First-principles data

AgCuRhTiO4 (P4/nmm) | r2SCAN+U | volume of the conventional unit cell (Z = 2): 237.0 Å³
TlIn3 (Pm-3m) | r²SCAN | unit cell volume: 109.3 Å³ | number of formula units Z: 1 | volume per atom: 27.33 Å³
TbB$_{2}$C (Pbam, #55) | r²SCAN | volume of the unit cell (Z = 4): 173.6 Å³
Be$_{3}$Au$_{4}$Ir$_{2}$ (I4/mmm, #139) | r²SCAN | cell volume V (18 atoms): 242.6 Å³ | volume per atom: 13.48 Å³
rutile tin(IV) oxide | LAK | unit cell volume (Z = 2): 73.40 Å³
Tl$_{2}$ScYS$_{4}$ (P2/m, #10) | PET-OMAD-S (machine-learned potential) | volume of the unit cell: 189.2 Å³ | number of formula units Z: 1
diaspore (AlO(OH)) (Pnma) | r2SCAN+D4 | volume of the conventional unit cell: 116.6 Å³ | number of atoms in the cell: 16
rutile titanium(IV) oxide (P4$_{2}$/mnm, #136) | r²SCAN | cell volume V (Z = 2): 62.40 Å³ | volume per atom: 10.40 Å³